Computed values

DFT-r2SCAN predicts that monoclinic AgSnO(AsO₄) (C2/c) (for T = 300 K) has a grain-interior phonon thermal conductivity parallel to a at 100 nm grain size of 1.8 W m⁻¹ K⁻¹, a single-grain lattice thermal conductivity κl (b axis, 100 nm grain) of 1.6 W m⁻¹ K⁻¹ and a c-axis κph within one 100 nm crystallite of 1.8 W m⁻¹ K⁻¹. r²SCAN+rVV10 predicts that (PbO)₀.₇₅(Ga₂O₃)₀.₂₅ glass (remark: a learned potential made the glass) has a density d of 7.23 g/cm^3. r²SCAN+rVV10 gives triclinic C₆H₆N₄O₃Pb (P-1) a bulk modulus B0 of 24 GPa. PBEsol+D3(BJ) gives half-Heusler MgCuSb (biaxially strained by +3% in the (001) plane, cell otherwise fixed) a calculated band gap of 0.00 eV. DFT-r2SCAN gives orthorhombic SrAg₄Si₂ (Cmmm) an imaginary part of the dielectric constant due to interband transitions at 0.5 eV of 27, an imaginary part of the dielectric constant due to interband transitions at 0.75 eV of 25, an imaginary part of the dielectric constant due to interband transitions at 1 eV of 16, an imaginary part of the dielectric constant due to interband transitions at 1.25 eV of 13, an imaginary part of the dielectric constant due to interband transitions at 1.5 eV of 12 and an imaginary part of the dielectric constant due to interband transitions at 2 eV of 9.7. r²SCAN+rVV10 predicts that triclinic In₂(C₂O₄)(SeO₃)₂·4H₂O (P-1) has a Vzz(In) of -5.12 ×10²¹ V/m², a ηQ(In) of 0.59, a size of the In NMR quadrupolar coupling CQ of 95.5 MHz, a highest-frequency In NQR line of 15.5 MHz, a Vzz(C) of 3.85 ×10²¹ V/m² and a ηQ(C) of 0.31. DFT-r2SCAN gives hexagonal SrPdSn (P-62m) an imaginary part of the dielectric constant due to interband transitions at 0.5 eV of 22, an imaginary part of the dielectric constant due to interband transitions at 0.75 eV of 35, an imaginary part of the dielectric constant due to interband transitions at 1 eV of 33, an imaginary part of the dielectric constant due to interband transitions at 1.25 eV of 20, an imaginary part of the dielectric constant due to interband transitions at 1.5 eV of 17 and an imaginary part of the dielectric constant due to interband transitions at 2 eV of 17. r²SCAN+rVV10 gives triclinic ThTe₂I₂ (P-1) a formation energy per atom of -1.16 eV atom⁻¹. r²SCAN+rVV10 predicts that trigonal Nb₃TeBr₃Cl₄ (P3m1) has a calculated min. direct gap (incl. SOC) of 0.92 eV. DFT-HSE06 gives interstitial silver in orthorhombic AgCu₂PS₄ (Pmn2₁) a charge-state transition level (+1/-1) referenced to the VBM of 1.91 eV and a charge-state transition level (+1/-1) under the CBM of 0.52 eV. r²SCAN+rVV10 with HSE06 band edges predicts that cubic InAs(110) contacted by cubic RuAl(110) (remark: this method failed a lab check: a barrier's change between two metals on one substrate) has an electron barrier height of -0.524 eV and a hole barrier height of 0.815 eV. DFT-r2SCAN gives antimony substituting for selenium (next to 3 Mo) in orthorhombic NbMo₃S₄Se₄ (Pmm2) (1/8 substitution) a D(E) averaged from about 0.4 eV below to about 0.4 eV above EF of 0.469 states/eV per atom. PBEsol+DMFT predicts that tetragonal Ba₂MnZn₂As₂O₂ (I4/mmm) (-1% isotropic strain within the (001) plane) has a maximum dynamically screened moment of a d shell in the paramagnetic state of 4.688 μB and a maximum short-time (τ = 0) d-shell moment of 4.718 μB. r²SCAN+rVV10 gives monoclinic CsAlP₂Se₂S₅ (C2) a density of states effective mass for electrons of 2.0 m_0, an effective conduction band density of states (300 K) of 7.2e+19 cm⁻³, an energy separation between the two lowest conduction bands of 0.37 eV, an effective mass of a hole (m*h) of 2.4 m_0, a hole DOS mass mdh of 3.2 m_0 and a valence band effective density of states Nv at 300 K of 1.4e+20 cm⁻³. DFT-HSE06 gives monoclinic Ca₂Ta₂VO₈ (C2/c) a largest unsigned sphere-projected magnetic moment among vanadium sites of 2.24 μB. DFT-r2SCAN predicts that monoclinic BaAl₂Si₂O₈ (P2₁/c) has a shear modulus G of 38.6 GPa, a tensile modulus of 98.4 GPa, a Poisson ratio of 0.28, a ρ_calc of 3.33 g/cm^3, a bulk modulus of elasticity of 71.5 GPa and a universal anisotropy index A^U of 0.41. In the lab, it shows a density of 3.34 g/cm³ (paracelsian, X-ray density). In the lab, BaAl2Si2O8 (celsian, C2/c) shows a Young's modulus of 100 GPa (ceramic) and a Poisson's ratio of 0.32 (298 K). r²SCAN+rVV10 with HSE06 band edges gives CuPd(110) on PbWO4(101) (scheelite structure) an electron barrier height of 2.29 eV. PET-OMAD-S (machine-learned potential) predicts that trigonal Rb₃HCl₂ (P-3m1) has an elastic stiffness constant C44 of 11.40 GPa, an isotropic Poisson ratio (VRH) of 0.258, a longitudinal wave velocity of the polycrystalline aggregate of 2.974 km s⁻¹, a polycrystalline shear wave velocity of 1.699 km s⁻¹ and a Debye temperature from elastic constants of 176.4 K. DFT-r2SCAN gives benitoite-type KCaP₃O₉ a main Raman peak position of 1172 1/cm, an area fraction of the most intense Raman line in per cent of 28, a Raman efficiency (strongest line) of 38 ×10⁻⁹ per cm per sr, a combined scattering efficiency of all Raman-active modes of 140 ×10⁻⁹ per cm per sr and a Tr(ε∞)/3 of 2.30. DFT-r2SCAN predicts that Hf5Zr (P-62m) has a DOS at EF of 0.65 per eV per atom. DFT-r2SCAN gives rhombohedral CuPO₃ (R-3) a volume of 15.3 Å³ per atom. MS-PBEl gives neutral aluminum on the zinc site (next to 3 Al and 9 Zn) in hexagonal Zn₄Al₃ (P6₃/m) (supercell size: 28 atoms, chemical potential limit: Al-rich) (remark: doubtful: it includes the strain energy of another functional's geometry) a defect formation energy of 0.14 eV. rSCAN predicts that monoclinic Ta₂VO₆ (C2/m) has a magnetization M of 0.33 μB/atom. DFT-r2SCAN predicts that In4Ga5Sn (P4/nmm) has a resistivity–mean free path product along the worst axis of 14.2 ×10⁻¹⁶ Ω m². HSE06+BSE predicts that orthorhombic Na₂CdCl₄ (Cmmm) (lattice parameters set to Na₂CdBr₄ values) has a lowest direct exciton binding energy of 1.536 eV, an optical gap (lowest bright exciton) of 4.099 eV and a 589 nm refractive index with excitonic contributions included of 1.740. DFT-r2SCAN predicts that Hf₀.₄₆Al₀.₃₈Si₀.₁₆O₁.₈₁ glass (remark: a learned potential made the glass) has a total dielectric constant (electronic + ionic) of 12.873. DFT-r2SCAN gives monoclinic Ca₂Pd₂Al₃ (C2/m) a real part of the relative permittivity at 633 nm of -6.5 and an imaginary part of the relative permittivity at 633 nm of 12. DFT-r2SCAN gives aluminum substituting for carbon in rhombohedral K₂MgC₂O₆ (R-3m) (1/8 substitution) (remark: doubtful: the moment doesn't fit the electron count, so bands are partly filled on this k-mesh) a total magnetic moment per cell of 0.781 μB and a largest local magnetic moment (spin contribution) of 0.140 μB. rVV10 predicts that triclinic ZnCdAl₂I₈ (P1) (remark: without LO-TO splitting) has a top zone-centre optical mode of 359 1/cm. DFT-r2SCAN gives hexagonal YPd₂Al (P6₃/mmc) (at a pressure of 9 GPa) (remark: without LO-TO splitting) a top zone-centre optical mode of 320 1/cm. DFT-r2SCAN predicts that orthorhombic ErRhGa (Pnma) has a hyperbolic window width of 0.00 eV and a ⟨ε2^inter⟩ (800–2500 nm) of 39. r²SCAN+rVV10 predicts that Sr6TeS4 (Cmcm) has a 5s-projected electron count per Te site in the occupied bands of 1.8, a normalized first moment of the occupied Te 5s projected density of states about EF of -12.56 eV, a 5p-projected electron count per Te site in the occupied bands of 5.3, a normalized first moment of the occupied Te 5p projected density of states about EF of -4.18 eV, a 3p-projected electron count per S site in the occupied bands of 5.4 and a normalized first moment of the occupied S 3p projected density of states about EF of -4.49 eV.